Formula; Method; Remark; Schottky barrier Φn [eV]; Schottky barrier Φp [eV]
film of VPt2 on 3C-SiC(110); r2SCAN with HSE06 band edges; this method failed its lab check; 0.66; 1.56
monolayer phosphorene on In(101); r2SCAN+rVV10 with HSE06 band edges; this method failed a lab check: a barrier's change between two contacts, against spectra; 0.371; 1.15
P63/mmc C(0001) on F-43m GaSb(110); r2SCAN+rVV10 with HSE06 band edges; this method failed a lab check: a barrier's change between two metals on one substrate; 0.58; 0.03
fcc Pt(111) on top of rhombohedral RbDyS2(0001), fit 2; r2SCAN+rVV10 with HSE06 band edges; "this method failed a lab check: a barrier's change between two metals on one substrate; 4f levels left out"; 2.86; 0.280